Ge<sub>3</sub>Te<sub>2</sub>Se [P3m1], at T = 600 K
functional: r2SCAN+rVV10
lattice thermal conductivity (k<sub>L</sub>): 1.1 W/m-K
phonon thermal conductivity of the isotopically pure crystal: 1.1 W/m-K
κ<sub>ph</sub> with boundary scattering for 100 nm grains: 0.98 W/m-K
lattice component of thermal diffusivity: 0.66 mm²/s
ρc_v: 1.61 MJ/(m³ K)
anharmonic linewidth/frequency (heat-capacity-weighted, %): 6.7

DyWO4Cl [C2/m], at 300 K
functional: r2SCAN
lattice thermal conductivity (k<sub>L</sub>): 1.8 W/m-K
phonon thermal conductivity of the isotopically pure crystal: 1.8 W/m-K
κ<sub>ph</sub> with boundary scattering for 100 nm grains: 1.5 W/m-K
lattice component of thermal diffusivity: 0.94 mm²/s
ρc_v: 1.89 MJ/(m³ K)
anharmonic linewidth/frequency (heat-capacity-weighted, %): 4.4

NaNiIO<sub>6</sub> [P312], at T = 600 K
functional: r2SCAN
lattice thermal conductivity (k<sub>L</sub>): 5.8 W/m-K
phonon thermal conductivity of the isotopically pure crystal: 5.9 W/m-K
κ<sub>ph</sub> with boundary scattering for 100 nm grains: 4.7 W/m-K
lattice component of thermal diffusivity: 1.9 mm²/s
ρc_v: 3.09 MJ/(m³ K)
anharmonic linewidth/frequency (heat-capacity-weighted, %): 2.5

RbBi<sub>3</sub>S<sub>5</sub> [Pnma], at T = 300 K
functional: r2SCAN+rVV10
κ<sub>L</sub> along a: 0.47 W/m-K
phonon thermal conductivity along b: 1.6 W/m-K
phonon thermal conductivity parallel to c: 0.47 W/m-K

Na<sub>4</sub>SiO<sub>4</sub> [P-1], at T = 300 K
functional: r2SCAN
κ<sub>L</sub> along a: 3.0 W/m-K
phonon thermal conductivity along b: 2.8 W/m-K
phonon thermal conductivity parallel to c: 2.9 W/m-K

Cu3ScO6 [Cmmm], at 300 K
functional: r2SCAN
lattice thermal conductivity (k<sub>L</sub>): 11 W/m-K
phonon thermal conductivity of the isotopically pure crystal: 11 W/m-K
κ<sub>ph</sub> with boundary scattering for 100 nm grains: 5.7 W/m-K
lattice component of thermal diffusivity: 3.6 mm²/s
ρc_v: 3.10 MJ/(m³ K)
anharmonic linewidth/frequency (heat-capacity-weighted, %): 3.9

Zn<sub>3</sub>MnSe<sub>4</sub> [I-42m], at T = 600 K
functional: r2SCAN
lattice thermal conductivity (k<sub>L</sub>): 5.6 W/m-K
phonon thermal conductivity of the isotopically pure crystal: 5.7 W/m-K
κ<sub>ph</sub> with boundary scattering for 100 nm grains: 3.3 W/m-K
lattice component of thermal diffusivity: 3.2 mm²/s
ρc_v: 1.75 MJ/(m³ K)
anharmonic linewidth/frequency (heat-capacity-weighted, %): 2.9

half-Heusler HfIrSb [F-43m], at 600 K
functional: r2SCAN
lattice thermal conductivity (k<sub>L</sub>): 10 W/m-K
phonon thermal conductivity of the isotopically pure crystal: 10 W/m-K
κ<sub>ph</sub> with boundary scattering for 100 nm grains: 7.4 W/m-K
lattice component of thermal diffusivity: 5.2 mm²/s
ρc_v: 1.97 MJ/(m³ K)
anharmonic linewidth/frequency (heat-capacity-weighted, %): 0.62

Cu<sub>2</sub>CrSe<sub>4</sub> [I-42m], at T = 600 K
functional: r2SCAN+rVV10
κ<sub>L</sub> along a: 2.8 W/m-K
phonon thermal conductivity along b: 2.8 W/m-K
phonon thermal conductivity parallel to c: 0.65 W/m-K

La<sub>2</sub>ReO<sub>5</sub> [I4/m], at T = 300 K
functional: r2SCAN
lattice thermal conductivity (k<sub>L</sub>): 6.1 W/m-K
phonon thermal conductivity of the isotopically pure crystal: 6.1 W/m-K
κ<sub>ph</sub> with boundary scattering for 100 nm grains: 3.5 W/m-K
lattice component of thermal diffusivity: 2.7 mm²/s
ρc_v: 2.24 MJ/(m³ K)
anharmonic linewidth/frequency (heat-capacity-weighted, %): 2.7

NaLiNb2Se4 [P-3m1], at 300 K
functional: r2SCAN
lattice thermal conductivity (k<sub>L</sub>): 8.3 W/m-K
phonon thermal conductivity of the isotopically pure crystal: 8.6 W/m-K
κ<sub>ph</sub> with boundary scattering for 100 nm grains: 5.7 W/m-K
lattice component of thermal diffusivity: 4.2 mm²/s
ρc_v: 1.98 MJ/(m³ K)
anharmonic linewidth/frequency (heat-capacity-weighted, %): 1.4

Zr<sub>2</sub>TeS<sub>3</sub> [C2/m], at T = 600 K
functional: r2SCAN+rVV10
κ<sub>L</sub> along a: 1.1 W/m-K
phonon thermal conductivity along b: 4.2 W/m-K
phonon thermal conductivity parallel to c: 2.9 W/m-K

CoAuO2 [P63/mmc], at 300 K
functional: r2SCAN+U
lattice thermal conductivity (k<sub>L</sub>): 73 W/m-K
phonon thermal conductivity of the isotopically pure crystal: 73 W/m-K
κ<sub>ph</sub> with boundary scattering for 100 nm grains: 37 W/m-K
lattice component of thermal diffusivity: 26 mm²/s
ρc_v: 2.77 MJ/(m³ K)
anharmonic linewidth/frequency (heat-capacity-weighted, %): 0.45

GdY<sub>3</sub>V<sub>4</sub>O<sub>16</sub> [C222], at T = 300 K
functional: r2SCAN
lattice thermal conductivity (k<sub>L</sub>): 6.6 W/m-K
phonon thermal conductivity of the isotopically pure crystal: 6.7 W/m-K
κ<sub>ph</sub> with boundary scattering for 100 nm grains: 4.8 W/m-K
lattice component of thermal diffusivity: 2.9 mm²/s
ρc_v: 2.29 MJ/(m³ K)
anharmonic linewidth/frequency (heat-capacity-weighted, %): 2.1

CoSbS3 [Pnma], at 300 K
functional: r2SCAN
κ<sub>L</sub> along a: 1.6 W/m-K
phonon thermal conductivity along b: 8.1 W/m-K
phonon thermal conductivity parallel to c: 1.4 W/m-K

BaCrTeO<sub>6</sub> [C2], at T = 300 K
functional: r2SCAN
lattice thermal conductivity (k<sub>L</sub>): 3.4 W/m-K
phonon thermal conductivity of the isotopically pure crystal: 3.4 W/m-K
κ<sub>ph</sub> with boundary scattering for 100 nm grains: 2.6 W/m-K
lattice component of thermal diffusivity: 1.6 mm²/s
ρc_v: 2.09 MJ/(m³ K)
anharmonic linewidth/frequency (heat-capacity-weighted, %): 3.0

Y<sub>3</sub>ScS<sub>6</sub> [R-3], at T = 300 K
functional: r2SCAN
lattice thermal conductivity (k<sub>L</sub>): 5.1 W/m-K
phonon thermal conductivity of the isotopically pure crystal: 5.1 W/m-K
κ<sub>ph</sub> with boundary scattering for 100 nm grains: 2.8 W/m-K
lattice component of thermal diffusivity: 3.3 mm²/s
ρc_v: 1.54 MJ/(m³ K)
anharmonic linewidth/frequency (heat-capacity-weighted, %): 1.3

Cu<sub>2</sub>CdSiTeSe<sub>3</sub> [Cm], at T = 300 K
functional: r2SCAN
lattice thermal conductivity (k<sub>L</sub>): 3.2 W/m-K
phonon thermal conductivity of the isotopically pure crystal: 3.3 W/m-K
κ<sub>ph</sub> with boundary scattering for 100 nm grains: 1.5 W/m-K
lattice component of thermal diffusivity: 2.0 mm²/s
ρc_v: 1.64 MJ/(m³ K)
anharmonic linewidth/frequency (heat-capacity-weighted, %): 3.3

TlTbTe<sub>2</sub> [R-3m], at T = 300 K
functional: r2SCAN+rVV10
κ<sub>L</sub> along a: 1.4 W/m-K
phonon thermal conductivity along b: 1.4 W/m-K
phonon thermal conductivity parallel to c: 1.2 W/m-K

Hf<sub>3</sub>ZrS<sub>8</sub> [R-3m], at T = 300 K
functional: r2SCAN+rVV10
lattice thermal conductivity (k<sub>L</sub>): 8.5 W/m-K
phonon thermal conductivity of the isotopically pure crystal: 8.5 W/m-K
κ<sub>ph</sub> with boundary scattering for 100 nm grains: 4.2 W/m-K
lattice component of thermal diffusivity: 5.2 mm²/s
ρc_v: 1.62 MJ/(m³ K)
anharmonic linewidth/frequency (heat-capacity-weighted, %): 3.8

Mg<sub>14</sub>ZnNiO<sub>16</sub> [P4/mmm], at T = 600 K
functional: r2SCAN+U
κ<sub>L</sub> along a: 13 W/m-K
phonon thermal conductivity along b: 13 W/m-K
phonon thermal conductivity parallel to c: 13 W/m-K

Ba<sub>3</sub>Sr<sub>3</sub>As<sub>4</sub>P<sub>2</sub> [P-62m], at T = 300 K
functional: r2SCAN+rVV10
κ<sub>L</sub> along a: 2.6 W/m-K
phonon thermal conductivity along b: 2.6 W/m-K
phonon thermal conductivity parallel to c: 2.9 W/m-K

BeP<sub>2</sub> [P2<sub>1</sub>/c], at T = 600 K
functional: r2SCAN
κ<sub>L</sub> along a: 26 W/m-K
phonon thermal conductivity along b: 32 W/m-K
phonon thermal conductivity parallel to c: 42 W/m-K

arsenopyrite-type RuSbTe, at T = 600 K
functional: r2SCAN
lattice thermal conductivity (k<sub>L</sub>): 8.6 W/m-K
phonon thermal conductivity of the isotopically pure crystal: 8.8 W/m-K
κ<sub>ph</sub> with boundary scattering for 100 nm grains: 5.6 W/m-K
lattice component of thermal diffusivity: 4.7 mm²/s
ρc_v: 1.83 MJ/(m³ K)
anharmonic linewidth/frequency (heat-capacity-weighted, %): 0.58

Lu<sub>2</sub>Cu(SO<sub>4</sub>)<sub>2</sub>(TeO<sub>3</sub>)<sub>2</sub> [P-1], at T = 300 K
functional: r2SCAN
κ<sub>L</sub> along a: 2.9 W/m-K
phonon thermal conductivity along b: 1.5 W/m-K
phonon thermal conductivity parallel to c: 1.6 W/m-K

Sc<sub>2</sub>TiO<sub>5</sub> [Cmc2<sub>1</sub>], at T = 300 K
functional: r2SCAN
κ<sub>L</sub> along a: 9.5 W/m-K
phonon thermal conductivity along b: 7.7 W/m-K
phonon thermal conductivity parallel to c: 9.3 W/m-K

calcium ferrite-type CaAl<sub>2</sub>O<sub>4</sub> [Pnma], at T = 600 K
functional: r2SCAN
lattice thermal conductivity (k<sub>L</sub>): 6.9 W/m-K
phonon thermal conductivity of the isotopically pure crystal: 7.0 W/m-K
κ<sub>ph</sub> with boundary scattering for 100 nm grains: 6.1 W/m-K
lattice component of thermal diffusivity: 1.7 mm²/s
ρc_v: 3.98 MJ/(m³ K)
anharmonic linewidth/frequency (heat-capacity-weighted, %): 2.4

pyrite-type SnO2 [Pa-3], at 600 K
functional: r2SCAN
lattice thermal conductivity (k<sub>L</sub>): 9.2 W/m-K
phonon thermal conductivity of the isotopically pure crystal: 9.4 W/m-K
κ<sub>ph</sub> with boundary scattering for 100 nm grains: 6.6 W/m-K
lattice component of thermal diffusivity: 2.7 mm²/s
ρc_v: 3.44 MJ/(m³ K)
anharmonic linewidth/frequency (heat-capacity-weighted, %): 2.3

La2GaAlO6 [C2/m], at 600 K
functional: r2SCAN
κ<sub>L</sub> along a: 2.7 W/m-K
phonon thermal conductivity along b: 3.1 W/m-K
phonon thermal conductivity parallel to c: 3.2 W/m-K

AgZnRhF<sub>6</sub> [P-31c], at T = 300 K
functional: r2SCAN
lattice thermal conductivity (k<sub>L</sub>): 1.7 W/m-K
phonon thermal conductivity of the isotopically pure crystal: 1.7 W/m-K
κ<sub>ph</sub> with boundary scattering for 100 nm grains: 1.5 W/m-K
lattice component of thermal diffusivity: 0.69 mm²/s
ρc_v: 2.52 MJ/(m³ K)
anharmonic linewidth/frequency (heat-capacity-weighted, %): 3.6

Ga<sub>2</sub>SbP [I-42d], at T = 300 K
functional: r2SCAN
κ<sub>L</sub> along a: 29 W/m-K
phonon thermal conductivity along b: 29 W/m-K
phonon thermal conductivity parallel to c: 26 W/m-K

ScSi4B18C [C2/m], at 600 K
functional: r2SCAN
κ<sub>L</sub> along a: 8.2 W/m-K
phonon thermal conductivity along b: 4.7 W/m-K
phonon thermal conductivity parallel to c: 7.6 W/m-K